Simulation summary

r2SCAN+rVV10 predicts that Br6SiTb4 (Pbam) has a DOS at the Fermi level of 0.29 per eV per atom.